DFT results

barium titanium sulfide [P4mm]
functional: SOGGA
remark: doubtful
cell volume (5 atoms): 106.3 Å³

NaBiSe₂ [P4/mmm]
functional: PET-OMat-S (machine-learned potential)
unit cell volume: 105.7 Å³
number of formula units Z: 1
volume per atom: 26.43 Å³

CaZrNi₂As₂ [P6₃/mmc]
functional: r²SCAN
cell volume (12 atoms): 210.5 Å³

VO(HPO₄)·2H₂O [P2₁/c]
functional: r2SCAN+U+rVV10
unit cell volume (56 atoms): 501.8 Å³
volume per atom: 8.960 Å³

NaLiNb₂Se₆ [R32]
functional: PBE
conventional cell volume (hexagonal axes): 709.5 Å³
number of formula units Z: 3

beta-zinc pyrovanadate [C2/m]
functional: PBE
cell volume V: 287.2 Å³
number of formula units Z: 2

W2PtPd3 [Pmm2]
functional: r²SCAN
unit-cell volume: 89.46 Å³
number of atoms in the cell: 6

SrIrPd [Imma]
functional: r²SCAN
unit-cell volume: 234.5 Å³
number of atoms in the cell: 12

lithium manganese silicate [Pm]
functional: r2SCAN+U
unit cell volume: 170.9 Å³
number of formula units Z: 2
volume per atom: 10.68 Å³

WTeCrMoO12 [P4]
functional: PET-OMAD-S (machine-learned potential)
unit cell volume: 206.1 Å³
number of atoms in the cell: 16

CuNb₃O₈ [P2₁/c]
functional: r²SCAN
conventional cell volume (Z = 4): 554.9 Å³

Ca₂WO₅ [C2]
functional: r²SCAN
cell volume: 240.4 Å³
number of formula units Z: 2
volume per atom: 15.03 Å³

WOsSi3 [I4mm]
functional: r²SCAN
unit cell volume: 132.6 Å³
number of atoms in the cell: 10

KH₃Se₂ [Cm]
functional: r²SCAN
unit cell volume (Z = 2): 281.0 Å³

SrGe₂Te₃ [Immm]
functional: PBEsol
volume of the unit cell (12 atoms): 354.6 Å³
volume per atom: 29.55 Å³

ordered Fe₆GaSi₀.₅Ge₀.₅ [I4/mmm]
functional: PBEsol
volume of the unit cell (32 atoms): 356.3 Å³

cadmium diarsenide [I4₁22]
functional: LDA
unit cell volume: 284.0 Å³
number of atoms in the cell: 12

Nb₂Pt [I4/mcm]
functional: AM05
unit-cell volume (12 atoms): 208.1 Å³

TiPd5Ge [P4/mmm]
functional: r²SCAN
conventional cell volume (Z = 1): 107.8 Å³

Cr₇N [P4/mmm]
functional: r²SCAN
volume of the unit cell (8 atoms): 107.8 Å³

CsRb₂WO₃F₃ [R3]
functional: mBEEF
volume of the conventional unit cell (hexagonal axes, 30 atoms): 609.3 Å³

NaAg3SnTe4 [P-43m]
functional: r²SCAN
cell volume V: 312.6 Å³
number of atoms in the cell: 9
volume per atom: 34.73 Å³

LiYI₄ [P-1]
functional: rev-vdW-DF2
unit cell volume: 878.0 Å³
number of atoms in the cell: 24

WMoIrRh [Pmmm]
functional: rev-vdW-DF2
volume of the conventional unit cell (Z = 1): 58.87 Å³